{"compound": "Ba4Ga2Al3", "space_group": "C2/m, #12", "method": "r2SCAN", "volume of the unit cell [Å³]": 586.4, "number of formula units Z": 2, "volume per atom [Å³]": 32.58}
{"compound": "Al4CO4", "space_group": "Cmc2_1, #36", "method": "r2SCAN", "unit cell volume (36 atoms) [Å³]": 444.8}
{"compound": "CsGaNpBr6", "space_group": "P312", "method": "r²SCAN+U", "volume of the conventional unit cell (Z = 1) [Å³]": 399.0}
{"compound": "MgBe4Te4S", "space_group": "R3m, #160", "method": "r²SCAN+rVV10", "unit-cell volume (hexagonal axes, Z = 3) [Å³]": 675.3, "volume per atom [Å³]": 22.51}
{"compound": "CuC2N3", "space_group": "Pnma, #62", "method": "HSE06", "remark": "doubtful: it relaxed to a cell whose proportions differ from the given one's by over 8%", "unit cell volume (24 atoms) [Å³]": 420.7}
{"compound": "MnOBr", "space_group": "R-3, #148", "method": "PBE", "conventional cell volume (hexagonal axes) [Å³]": 1022, "number of atoms in the cell": 54}
{"compound": "Hg2SeS", "space_group": "P3m1, #156", "method": "r²SCAN+rVV10", "volume of the conventional unit cell [Å³]": 109.1, "number of formula units Z": 1, "volume per atom [Å³]": 27.28}
{"compound": "SrScPt2Zn", "space_group": "I-4m2, #119", "method": "HSE06", "unit cell volume [Å³]": 214.7, "number of atoms in the cell": 10}
{"compound": "stannite Cu2CdSnSe4", "space_group": "I-42m", "method": "r²SCAN+D3(BJ)-ATM", "volume of the conventional unit cell (Z = 2) [Å³]": 387.7}
{"compound": "TiRhCoGe", "space_group": "R3m, #160", "method": "PBEsol", "unit-cell volume (hexagonal axes, 12 atoms) [Å³]": 157.3, "volume per atom [Å³]": 13.11}
{"compound": "AlN", "space_group": "Fm-3m", "method": "PET-OMat-S+D3(BJ) (machine-learned potential)", "unit cell volume (8 atoms) [Å³]": 65.32, "volume per atom [Å³]": 8.165}
{"compound": "CsNaH2I4", "space_group": "I422", "method": "vdW-DF-cx", "conventional cell volume [Å³]": 568.2, "number of formula units Z": 2}
{"compound": "Ti6Pd5Sn", "space_group": "Immm, #71", "method": "r2SCAN", "unit cell volume (Z = 2) [Å³]": 385.2}
{"compound": "jeppeite (K2Ti6O13)", "space_group": "C2/m", "method": "r2SCAN", "cell volume (Z = 2) [Å³]": 533.0}
{"compound": "NbS2ICl", "space_group": "P-1", "method": "optB86b-vdW", "volume of the conventional unit cell [Å³]": 249.6, "number of atoms in the cell": 10, "volume per atom [Å³]": 24.96}
{"compound": "RhAgHgGe", "space_group": "F-43m, #216", "method": "r²SCAN+rVV10", "volume of the conventional unit cell (Z = 4) [Å³]": 266.7, "volume per atom [Å³]": 16.67}
{"compound": "MgCdTe2", "space_group": "R3m", "method": "BLYP", "unit cell volume (hexagonal axes) [Å³]": 452.3, "number of formula units Z": 3, "volume per atom [Å³]": 37.70}
{"compound": "Hf2Cr3Fe", "space_group": "R-3m", "method": "r2SCAN", "volume of the unit cell (hexagonal axes) [Å³]": 259.0, "number of formula units Z": 3}
{"compound": "SrMnSb2", "space_group": "Pnma, #62", "method": "PBE", "unit cell volume [Å³]": 449.6, "number of atoms in the cell": 16, "volume per atom [Å³]": 28.10}
{"compound": "TiMoN", "space_group": "Pmn21", "method": "PBEsol", "unit cell volume [Å³]": 70.65, "number of atoms in the cell": 6}
{"compound": "MgHgO2", "space_group": "P-4m2", "method": "PBEsol", "volume of the conventional unit cell [Å³]": 57.86, "number of formula units Z": 1, "volume per atom [Å³]": 14.47}
{"compound": "Nb3MoC4", "space_group": "R-3m, #166", "method": "PBEsol", "unit cell volume (hexagonal axes, Z = 3) [Å³]": 258.9, "volume per atom [Å³]": 10.79}
{"compound": "Li4OBr2", "space_group": "I4/mmm", "method": "r2SCAN", "volume of the conventional unit cell [Å³]": 210.4, "number of atoms in the cell": 14, "volume per atom [Å³]": 15.03}
{"compound": "Cs2NbCl4F2", "space_group": "C2/m, #12", "method": "r²SCAN+rVV10", "conventional cell volume [Å³]": 511.2, "number of formula units Z": 2}